Calculated properties

Eliashberg theory (on r²SCAN's linear response, with PBEsol's spin-orbit correction) gives shandite-type Pd3Pb2S2 (spin-orbit: if heavy) a Tc (iso. Eliashberg, r2SCAN, incl. any SOC correction) of 0.0 K, an anisotropic Eliashberg Tc with the r2SCAN functional (incl. SOC correction, if any) of 0.0 K, an electron-phonon coupling strength from r²SCAN with any correction for spin-orbit interaction of 0.29, an Allen-Dynes logarithmic average frequency ωln (r2SCAN, any SOC correction included) of 8.1 meV, a Sommerfeld coefficient γ (r2SCAN, SOC-corrected where applicable) of 5.60 mJ/(mol K²) and a λ⟨ω²⟩ of 52 meV².
isotropic Eliashberg theory in r²SCAN predicts that MoAlB MAB phase (space group Cmcm) has a Tc (iso. Eliashberg, r2SCAN, incl. any SOC correction) of 0.0 K.
isotropic Eliashberg theory in r²SCAN gives Zr2TiN (zirconium titanium nitride) (space group Immm) a Tc (iso. Eliashberg, r2SCAN, incl. any SOC correction) of 0.2 K.